DFT results

formula & space group & method & energy above the ground-state hull [meV/atom] & cohesive energy [eV/atom] & ρ$_{calc}$ [g/cc] \\
\hline
KGaTi$_2$O$_6$ (potassium gallium titanium oxide) & C2/c & r2SCAN & 56 & 5.82 & 3.30 \\